## Sc<sub>3</sub>Ta<sub>2</sub>Pb<sub>2</sub>B<sub>8</sub> in No. 166
r2SCAN results
cell volume V (hexagonal axes): 566.1 Å³
number of atoms in the cell: 45

## W2RhCuAl8 in P312
MS-B86bl results
cell volume V (12 atoms): 177.7 Å³
volume per atom: 14.81 Å³

## TaSnSi6C4Ge4 in Amm2
r2SCAN results
volume of the unit cell: 507.0 Å³
number of formula units Z: 2
volume per atom: 15.84 Å³

## Pb<sub>3</sub>Cd<sub>2</sub>S<sub>2</sub>Se<sub>3</sub> in No. 160
PET-OMat-S (machine-learned potential) results
cell volume (hexagonal axes): 786.2 Å³
number of formula units Z: 3